## tetragonal strontium hafnate(100) surface (I4/mcm)
the study of adsorption in HSE06+D4 (starting from r2SCAN's structures) results
energy of adsorption of NH₃ from the D4-corrected HSE06 hybrid functional: -1.35 eV